When a Ni3Ge(110)/1T'-MoTe2(001) junction is calculated with r2SCAN+rVV10, the work of separation is 1.93 J/m², the shortest distance across is 2.45 Å and the contact potential is -0.14 eV. We ran r2SCAN+rVV10 on a vanadium nitride (100)/TaIr3(100) junction and found that its work of separation is 3.23 J/m², its shortest distance across is 2.09 Å and its contact potential is -1.37 eV.